[r2SCAN] LaYNi₃ (No. 39): conventional cell volume = 363.0 Å³, number of atoms in the cell = 20